Simulation summary

Al5GaSi6P6 [Cm] by DFT (r2SCAN) -> unit cell volume 736.8 Å³, number of atoms in the cell 36
MgScCrS4 [Imma] by DFT (r2SCAN) -> unit cell volume 564.8 Å³, number of atoms in the cell 28
KAlF2Cl2 [P4/mmm] by r2SCAN-L -> volume of the unit cell (6 atoms) 108.3 Å³, volume per atom 18.04 Å³
Y4CoNi3Sn2 [Cm] by DFT (PBEsol) -> volume of the conventional unit cell (Z = 2) 390.7 Å³
CuCl2 [Cc] by DFT (r2SCAN) -> unit cell volume (12 atoms) 259.1 Å³
IrPt5 [P2/m] by DFT (LDA) -> conventional cell volume (Z = 1) 87.75 Å³, volume per atom 14.62 Å³
KScUSe5 [Cmcm] by r2SCAN+rVV10 -> unit cell volume (32 atoms) 846.7 Å³
BaAgO2 [P4/mmm] by hybrid DFT (HSE06) -> conventional cell volume (4 atoms) 66.88 Å³, volume per atom 16.72 Å³